With r²SCAN, we obtain for hexagonal Ti2Hf3Sc in P-62m a mass density of 8.87 g/cm^3.
With r²SCAN, we obtain for rhombohedral Al4Ti2C5 in R-3m a mass density of 3.64 g/cm^3, a signed distance to the hull of all other phases (positive above) of 74 meV atom⁻¹, an atomization energy per atom of 6.04 eV atom⁻¹ and a N(EF) of 0.18 per eV per atom.